Formula, Symmetry, Functional, Remark, Result
matlockite (PbFCl), P4/nmm, r2SCAN meta-GGA, -, cell volume 119.8 Å³; number of atoms in the cell 6
cubic LaCo4Sb12, Im-3, r2SCAN meta-GGA, -, cell volume (34 atoms) 773.8 Å³
cubic NbPtGa, F-43m, vdW-DF3-opt1, -, unit-cell volume (Z = 4) 217.2 Å³
Mg3ZnO4, Cmmm, optB86b-vdW, -, cell volume 152.7 Å³; number of atoms in the cell 16; volume per atom 9.542 Å³
cubic CaZn3, Pm-3m, PBEsol+D3(BJ), -, cell volume (Z = 1) 71.68 Å³; volume per atom 17.92 Å³
triclinic Ba4Zn3Fe2Si3O16, P1, r2SCAN meta-GGA, -, unit cell volume 426.2 Å³; number of atoms in the cell 28
Ca2ScBiO6, P4/mmm, MACE-MPA-0 (machine-learned potential), -, conventional cell volume 143.2 Å³; number of atoms in the cell 10
magnesium scandium selenide spinel, -, r2SCAN meta-GGA, -, unit-cell volume 1393 Å³; number of atoms in the cell 56
tetragonal ordered Ca3Sn0.5Ge0.5O, P4/mmm, PBE+D3(BJ), -, cell volume 211.3 Å³; number of atoms in the cell 10
rhombohedral Ca6Cd2As2S5, R-3m, r2SCAN+rVV10, -, unit-cell volume (hexagonal axes) 1049 Å³; number of atoms in the cell 45
trigonal ordered K1.5Na0.5TeO4, P-3m1, MACE-MPA-0 (machine-learned potential), -, volume of the unit cell 262.4 Å³; number of atoms in the cell 14; volume per atom 18.74 Å³
MoO3-II, P21/m, r2SCAN+rVV10, -, unit-cell volume (8 atoms) 98.80 Å³
TlTeS, P1, PET-OMat-S (machine-learned potential), -, unit-cell volume 198.6 Å³; number of atoms in the cell 6; volume per atom 33.11 Å³
InSbTe4, C2/m, DFT (PBEsol), -, conventional cell volume (12 atoms) 360.2 Å³; volume per atom 30.02 Å³
monoclinic barium tetrafluoroborate, C2/m, r2SCAN+rVV10, -, volume of the conventional unit cell (Z = 2) 269.7 Å³
monoclinic Mg3VN2Se2, P2_1, r2SCAN+rVV10, -, conventional cell volume (16 atoms) 269.4 Å³
orthorhombic Cs2AgF4, Cmce, revTPSS, -, conventional cell volume (Z = 4) 610.1 Å³
sphalerite-type cadmium telluride, -, r2SCAN+rVV10, -, unit cell volume 277.2 Å³; number of atoms in the cell 8
monoclinic YTaF8, P2_1/c, r2SCAN+rVV10, -, unit cell volume (40 atoms) 492.4 Å³
beta-AlGaO3, -, PET-OMAD-S (machine-learned potential), -, unit cell volume (20 atoms) 201.7 Å³
LaFeGe, I41md, DFT (PBEsol), not the ground state, volume of the unit cell 249.3 Å³; number of formula units Z 4
delafossite silver cobalt oxide, R-3m, r2SCAN+rVV10, -, unit-cell volume (hexagonal axes) 129.0 Å³; number of atoms in the cell 12; volume per atom 10.75 Å³
orthorhombic CuAuWTe4, I222, r2SCAN meta-GGA, -, cell volume V (Z = 2) 427.4 Å³; volume per atom 30.53 Å³
trigonal Ti2Re, P-3m1, DFT (PBE), -, unit cell volume 47.28 Å³; number of atoms in the cell 3
cubic strontium plumbate, Pm-3m, DFT (PBEsol), -, unit-cell volume (5 atoms) 75.32 Å³
orthorhombic iodine monobromide, Cmcm, optB86b-vdW, doubtful: it relaxed to a cell whose proportions differ from the given one's by over 8%, conventional cell volume 288.5 Å³; number of atoms in the cell 8
cubic CaTlBi, F-43m, r2SCAN meta-GGA, -, unit cell volume 419.2 Å³; number of atoms in the cell 12
orthorhombic BaTl2S2Se2, Cccm, DFT (PBEsol), -, conventional cell volume (Z = 4) 831.1 Å³
cubic Li3Mg4Ge4, P-43m, r2SCAN meta-GGA, -, volume of the conventional unit cell (Z = 1) 244.1 Å³; volume per atom 22.19 Å³
SnPt3S4, Pmmm, DFT-LDA, -, volume of the unit cell (8 atoms) 158.0 Å³; volume per atom 19.75 Å³
wolframite-type magnesium tungstate, -, r2SCAN meta-GGA, -, unit cell volume (Z = 2) 130.8 Å³
triclinic CsPbInBr5Cl, P1, MACE-MPA-0 (machine-learned potential), -, unit-cell volume 395.9 Å³; number of formula units Z 1; volume per atom 43.98 Å³